Simulation summary

Compound	Space group	Case	Functional	Remark	Result
HgNiPuO6	C2/c	-	r2SCAN+U	-	shortest Ni–O bond length 1.86 Å; shortest Pu–O bond length 1.88 Å; shortest Hg–O bond length 2.02 Å
IZO glass (In:Zn = 78:22)	-	-	r2SCAN+rVV10	a learned potential made the glass	mass density ρm 6.697 g/cm^3; elastic modulus 110.025 GPa; ⟨CN_cation⟩ 5.317; average bond length 2.132 Å; energy of formation -1.740 eV/atom
Ba2AgSi3	Fddd	Ba vacancy, 16g (0.12, 0.12, 0.0)	HSE	-	(0/-) charge transition level above the VBM 0.00 eV; (0/-) charge transition level below the CBM 0.17 eV; (-/2-) charge transition level above the VBM 0.04 eV; (-/2-) charge transition level below the CBM 0.13 eV
AgBi2RuO6	R3	-	HSE	-	calculated direct band gap 1.75 eV